Calculated properties

formula & symmetry & case & method & remark & theoretical band-gap energy [eV] & expt. \\
\hline
Mg$_3$(AsO$_4$)$_2$·8H$_2$O & C2/m & - & r2SCAN+rVV10 & - & 5.1 & - \\
In$_3$As$_2$Sb & Immm & +2% isotropic strain within the (001) plane & TASK & - & 0.0 & - \\
CaGe$_2$Ir$_2$ & I4/mmm & - & HSE & - & 0.0 & - \\
TlSe-type In$_{0.5}$Ga$_{0.5}$Se & - & +3.6% (001) biaxial strain, out-of-plane dimension fixed & HSE & - & 0.4 & - \\
CaCu(CO$_3$)$_2$ & P$\bar{1}$ & - & HSE & - & 3.8 & - \\
In2SnTeO8 & Cmmm & - & r²SCAN & - & 1.4 & - \\
K$_2$MoO$_2$(P$_2$O$_7$) & C2/c & - & HSE & - & 4.5 & - \\
RbBaSb & P6$_3$/mmc & - & optB88-vdW & - & 0.5 & - \\
RhZn$_3$As$_3$ & Cmc2$_1$ & spin-paired calculation & r2SCAN+rVV10 & - & 0.0 & - \\
Ca$_2$CuIrO$_6$ & P$\bar{1}$ & - & HSE & - & 1.6 & - \\
ThCr2Si2-type RbCo$_2$Se$_2$(1 0 1) surface & I4/mmm & 11.0 Å thick & HSE03 & doubtful & 0.6 & - \\
NiWO4 & P2/c & +1.5% biaxial strain in the (010) plane & r2SCAN+SOC & not the ground state & 1.8 & unstrained NiWO4 (wolframite, P2/c): band gap 2.97 eV \\
gamma-Ni$_2$SiO$_4$ & - & +1.6% (110) biaxial strain, out-of-plane dimension fixed & HSE & - & 4.6 & - \\
V$_6$O$_5$F$_{19}$ & Cm & - & HSE & - & 3.6 & - \\
La$_2$GeBr$_2$ & C2/m & - & HSE06+D3(BJ) & - & 0.7 & - \\
Tl$_2$UPuS$_4$ & P2/m & - & HSE & - & 0.8 & - \\
Li$_2$B$_2$S$_7$ & C2/c & - & HSE & - & 3.2 & - \\
SiS$_2$ & P3$_2$21 & under 1.5 GPa pressure & r2SCAN+D3(BJ)-ATM & - & 2.7 & - \\
pyrochlore Lu$_2$Ge$_2$O$_7$ & - & - & GW (G₀W₀@r2SCAN) & - & 5.9 & - \\
Ti6NbWFe4 & I4/mmm & - & SCAN & - & 0.0 & - \\
Ta$_2$NbW$_2$Mo$_4$ & C2/m & - & BLYP & - & 0.0 & - \\
Ni2CoIn3 & Cmmm & - & DFT-LDA & - & 0.0 & - \\
K2AgSb & Cmcm & -2.25% uniaxial strain along [100] & HSE & - & 1.7 & - \\
GaAl$_2$PBi$_2$ & P3m1 & - & DFT-LDA & - & 0.0 & - \\
Rh$_3$TlSnS$_2$ & R$\bar{3}$m & - & HSE & - & 0.4 & - \\
C$_{13}$H$_{10}$Cl$_2$O$_3$ & P$\bar{1}$ & - & HSE & - & 3.8 & - \\
NbS3Br & C2/m & - & HSE & - & 0.0 & - \\
TlRe$_3$Se$_4$Cl$_2$ & P$\bar{1}$ & - & r2SCAN+rVV10 & - & 1.7 & - \\
Ca$_2$V$_2$Ni$_{11}$Pd & I4/mmm & under 6 GPa pressure & GGA-PBEsol & - & 0.0 & - \\
Hf$_4$SnS$_7$Se$_3$ & P3m1 & - & HSE06+D3(BJ) & - & 1.2 & - \\
TiMoS$_4$ & R3m & - & GFN1-xTB (tight binding) & doubtful: it relaxed to a cell whose proportions differ from the given one's by over 8% & 0.1 & - \\
NaGaTeO5 & C2/c & - & r²SCAN & - & 2.6 & - \\